| Formula | Space group | System | Method | Result | measured |
|---|---|---|---|---|---|
| Ca1 Co2 Sn2 | I4/mmm, no. 139 | - | PBEsol+DMFT | Sommerfeld coefficient 9.100 mJ/(mol K²) | - |
| ε-NbN | - | - | r2SCAN meta-GGA | E above hull 0.0 meV atom⁻¹; E_coh 6.94 eV/atom; D(E_F) 0.13 per eV per atom; γ_band 0.60 mJ/(mol K²); calculated density 8.25 g/cm3 | NbN (NaCl type, Fm-3m): cohesive energy = 7.405 eV per atom; NbN (phase not stated): Sommerfeld coefficient = 2.6 mJ/(mol K²) (low-temperature specific heat), density = 8.4 g/cm³ (298 K) |
| Mg1 Rh2 W1 (110) surface | P4/mmm, no. 123 | 4.0 Å film | PBEsol+DMFT | Sommerfeld coefficient 7.372 mJ/(mol K²) | - |
| Mg7 Ni1 O16 Si4 | P1̄, no. 2 | - | r²SCAN+U | constant-volume heat capacity at 50 K 25 J/(mol K); constant-volume heat capacity at 100 K 134 J/(mol K); constant-volume heat capacity at 200 K 344 J/(mol K); constant-volume heat capacity at 298 K 470 J/(mol K); constant-volume heat capacity at 600 K 619 J/(mol K); constant-volume heat capacity at 1000 K 666 J/(mol K) | - |
| Cu1 F6 Ta1 | R3̄, no. 148 | - | r2SCAN meta-GGA | S_vib at 50 K 40.0 J/(mol K); S_vib at 100 K 95.2 J/(mol K); S_vib at 200 K 182.4 J/(mol K); S_vib at 298 K 245.6 J/(mol K); S_vib at 600 K 372.8 J/(mol K); S_vib at 1000 K 471.2 J/(mol K) | - |
| Nb4 Rh1 Ta3 | P4/mmm, no. 123 | - | r2SCAN meta-GGA | E above hull 68 meV atom⁻¹; E_coh 7.01 eV/atom; D(E_F) 0.97 per eV per atom; γ_band 18.40 mJ/(mol K²); calculated density 12.09 g/cm3; formation energy with SOC -0.133 eV/atom | - |
| Ba3 Fe1 La1 O12 Ti3 | R3m, no. 160 | - | a learned potential, harmonic, on a structure that the potential relaxed and DFT didn't | first phononic band gap edge ratio from a machine-learned interatomic potential (upper/lower, 1 when there is no gap) 1; ZPE (MLIP) 59.1 meV atom⁻¹; MLIP vibrational entropy S_vib at 298 K 432 J/(mol K) | - |
| Al1 Sr1 Zn1 | C2/m, no. 12 | - | r2SCAN meta-GGA | E above hull 15 meV atom⁻¹; E_coh 2.56 eV/atom; D(E_F) 0.54 per eV per atom; γ_band 3.81 mJ/(mol K²); calculated density 4.08 g/cm3 | - |
| C2 Sb2 Ti3 V1 | P3m1, no. 156 | - | PBEsol+DMFT | Sommerfeld coefficient 9.856 mJ/(mol K²) | - |
| Fe1 O10 P2 Ti2 | P2₁/c, no. 14 | - | r²SCAN+U | constant-volume heat capacity at 50 K 28 J/(mol K); constant-volume heat capacity at 100 K 94 J/(mol K); constant-volume heat capacity at 200 K 192 J/(mol K); constant-volume heat capacity at 298 K 249 J/(mol K); constant-volume heat capacity at 600 K 327 J/(mol K); constant-volume heat capacity at 1000 K 356 J/(mol K) | - |
| F1 La1 S1 | P6̄m2, no. 187 | - | r2SCAN meta-GGA | lowest ω_opt(Γ) (< 0 if imaginary) 136.4 cm⁻¹; average linear thermal expansion coefficient at room temperature 11.57 ppm/K; α_⊥c(300 K) 9.558 ppm/K; α_c at room temperature 15.60 ppm/K; thermodynamic Grüneisen parameter γ_th at room temperature 1.662; C_p at room temperature 69.39 J/(mol K) | - |
| Ba₂PtCmO₆ | Fm3̄m, no. 225 | - | r2SCAN meta-GGA | E above hull 0.0 meV atom⁻¹; E_coh 5.47 eV/atom; D(E_F) 0.98 per eV per atom; γ_band 2.77 ×10⁻⁴ k_B/K per atom; calculated density 8.97 g/cm3; net magnetisation 6 μB per formula unit | - |
| As1 Bi1 O5 Sr1 | P1̄, no. 2 | - | r2SCAN meta-GGA | S_vib at 50 K 20.8 J/(mol K); S_vib at 100 K 61.6 J/(mol K); S_vib at 200 K 135.2 J/(mol K); S_vib at 298 K 192.0 J/(mol K); S_vib at 600 K 312.8 J/(mol K); S_vib at 1000 K 409.6 J/(mol K) | - |
| Ag6 Ga1 In5 | Immm, no. 71 | - | r2SCAN meta-GGA | E above hull 81 meV atom⁻¹; E_coh 2.64 eV/atom; D(E_F) 0.29 per eV per atom; γ_band 8.2 mJ/(mol K²); calculated density 8.98 g/cm3 | - |
| Ba3 Mg2 Sb4 | C2/m, no. 12 | - | r²SCAN+rVV10 | E above hull 0.0 meV atom⁻¹; E_coh 3.46 eV/atom; D(E_F) 0.10 per eV per atom; γ_band 2.07 mJ/(mol K²); calculated density 4.98 g/cm3; formation energy with SOC -1.078 eV/atom | - |
| Eu1 K1 Na1 O5 Ta1 | P4/nmm, no. 129 | - | r2SCAN meta-GGA | S_vib at 50 K 20.7 J/(mol K); S_vib at 100 K 65.7 J/(mol K); S_vib at 200 K 151.2 J/(mol K); S_vib at 298 K 218.7 J/(mol K); S_vib at 600 K 357.3 J/(mol K); S_vib at 1000 K 468.0 J/(mol K) | - |
| C31 Zr32 | Pm3̄m, no. 221 | - | r2SCAN meta-GGA | E above hull 0.0 meV atom⁻¹; E_coh 7.64 eV/atom; D(E_F) 0.14 per eV per atom; γ_band 20.8 mJ/(mol K²); calculated density 6.53 g/cm3 | - |
| Al1 Cu2 Ti3 | P4/mmm, no. 123 | - | r2SCAN meta-GGA | E above hull 59 meV atom⁻¹; E_coh 4.44 eV/atom; D(E_F) 0.64 per eV per atom; γ_band 9.00 mJ/(mol K²); calculated density 5.54 g/cm3 | - |
| Fe3 Y2 | Cmce, no. 64 | - | r2SCAN meta-GGA | E above hull 110 meV atom⁻¹; E_coh 4.35 eV/atom; D(E_F) 0.72 per eV per atom; γ_band 8.50 mJ/(mol K²); calculated density 6.02 g/cm3 | - |
| CuAuZn2 | I4/mmm | - | r2SCAN meta-GGA | E above hull 6 meV atom⁻¹; E_coh 2.73 eV/atom; D(E_F) 0.24 per eV per atom; γ_band 2.32 mJ/(mol K²); calculated density 11.52 g/cm3; formation energy with SOC -0.178 eV/atom | - |
| Pd5 Sr1 Te2 | Immm, no. 71 | - | r2SCAN meta-GGA | E above hull 123 meV atom⁻¹; E_coh 3.90 eV/atom; D(E_F) 0.53 per eV per atom; γ_band 10.00 mJ/(mol K²); calculated density 8.82 g/cm3; formation energy with SOC -0.533 eV/atom | - |
| Mn1 O3 Sn1 | R3c, no. 161 | - | r²SCAN+U | S_vib at 50 K 4.5 J/(mol K); S_vib at 100 K 22.0 J/(mol K); S_vib at 200 K 63.0 J/(mol K); S_vib at 298 K 98.5 J/(mol K); S_vib at 600 K 174.5 J/(mol K); S_vib at 1000 K 235.5 J/(mol K) | - |
| Ca1 Mo2 O8 Y1 | I4̄, no. 82 | - | r²SCAN+U | S_vib at 50 K 17 J/(mol K); S_vib at 100 K 62 J/(mol K); S_vib at 200 K 162 J/(mol K); S_vib at 298 K 244 J/(mol K); S_vib at 600 K 421 J/(mol K); S_vib at 1000 K 566 J/(mol K) | - |
| B19 VPt | Pmma | at 10 GPa | PBEsol+DMFT | Sommerfeld coefficient 5.954 mJ/(mol K²) | - |